Calculated properties

Q: What does r2SCAN+U give for Cs4BaNp3O12 in Im-3m?
A: The energy above hull is 49 meV/atom and the density is 7.28 g/cm³.

Q: What does DFT (r2SCAN) give for AmZr₂F₁₁ in Ibam, no. 72?
A: The energy above hull is 14 meV/atom, the cohesive energy is 5.69 eV/atom, the density is 4.90 g/cm³ and the formation energy with spin-orbit coupling is -4.035 eV/atom.

Task: estimate the r2SCAN+rVV10 result for CsAuO in I4/mmm, no. 139.
Answer: energy above hull 0.0 meV/atom, cohesive energy 3.43 eV/atom, density 7.35 g/cm³ and formation energy with spin-orbit coupling -0.947 eV/atom
Experiment gives CsAuO (tetragonal, KAgO type, I-4) a density of 7.26 g/cm³ (directly measured density).

Task: estimate the r2SCAN+rVV10 result for C₁₂H₁₈Cl₂N₂PdS in P1̄, no. 2.
Answer: energy above hull 198 meV/atom, cohesive energy 4.44 eV/atom and density 1.86 g/cm³